Calculated properties

| Compound | Symmetry | Method | Remark | Result |
|---|---|---|---|---|
| Ba2PCl | No. 166 | r2SCAN | - | volume of the conventional unit cell (hexagonal axes, 12 atoms) 426.4 Å³; volume per atom 35.53 Å³ |
| vanadium(IV) telluride (VTe2) | No. 12 | r2SCAN | - | volume of the conventional unit cell 166.4 Å³; number of formula units Z 2; volume per atom 27.73 Å³ |
| MgZn2N2 | No. 164 | r²SCANh | - | volume of the conventional unit cell 54.00 Å³; number of formula units Z 1 |
| Y2O3 | Pbcn | PBE | - | volume of the conventional unit cell (Z = 4) 285.9 Å³ |
| Ba4Te3Se | No. 221 | HSE12 | - | volume of the conventional unit cell 334.7 Å³; number of formula units Z 1 |
| ScNi3Si2 | No. 12 | r2SCAN | - | volume of the conventional unit cell 468.0 Å³; number of atoms in the cell 36; volume per atom 13.00 Å³ |
| Ga3P2Sb | No. 156 | PBEsol | - | volume of the conventional unit cell 273.0 Å³; number of atoms in the cell 12 |
| BaGd2Mn2O7 | No. 136 | r²SCAN+U | - | volume of the conventional unit cell 617.3 Å³; number of formula units Z 4 |
| WSSe | P-6m2 | GFN1-xTB (tight binding) | doubtful: it relaxed to a cell whose proportions differ from the given one's by over 8% | volume of the conventional unit cell 107.1 Å³; number of formula units Z 2; volume per atom 17.85 Å³ |
| AgHg2GaTe4 | I-42m | r2SCAN | - | volume of the conventional unit cell 528.6 Å³; number of atoms in the cell 16 |
| Pd2Ga2Ge | No. 164 | vdW-DF3-opt2 | - | volume of the conventional unit cell (5 atoms) 83.46 Å³ |
| InAlS2 | No. 156 | vdW-DF-cx | - | volume of the conventional unit cell 104.0 Å³; number of atoms in the cell 4 |
| Sc2YAl2N5 | No. 160 | SOGGA | - | volume of the conventional unit cell (hexagonal axes, 30 atoms) 317.9 Å³ |
| RbCuGaN2 | P-4m2 | LDA | - | volume of the conventional unit cell 83.66 Å³; number of atoms in the cell 5 |
| La6P2SeS3 | No. 5 | r2SCAN | - | volume of the conventional unit cell 643.5 Å³; number of atoms in the cell 24 |
| BaGa2As2 | No. 14 | PBEsol | - | volume of the conventional unit cell 505.1 Å³; number of atoms in the cell 20 |
| LiBaAlBi2 | No. 119 | PBEsol | - | volume of the conventional unit cell (10 atoms) 288.6 Å³ |
| Ta4GaInC2 | No. 187 | PBEsol | - | volume of the conventional unit cell (8 atoms) 117.0 Å³ |
| BaBi2O6 | No. 162 | HSE06 | - | volume of the conventional unit cell 155.8 Å³; number of formula units Z 1 |
| TlAg3MgTiO6 | No. 188 | HSE06 | - | volume of the conventional unit cell (24 atoms) 327.6 Å³; volume per atom 13.65 Å³ |
| CuMo2O7 | P21 | r2SCAN | - | volume of the conventional unit cell 226.0 Å³; number of atoms in the cell 20; volume per atom 11.30 Å³ |
| YTl | No. 166 | PET-OMAD-S (machine-learned potential) | - | volume of the conventional unit cell (hexagonal axes, 6 atoms) 156.1 Å³; volume per atom 26.02 Å³ |
| KNa3SiCN4 | Cm | PBEsol | - | volume of the conventional unit cell 312.8 Å³; number of atoms in the cell 20 |
| A15 Mo3Ga | Pm-3n | PBE | - | volume of the conventional unit cell 122.7 Å³; number of atoms in the cell 8 |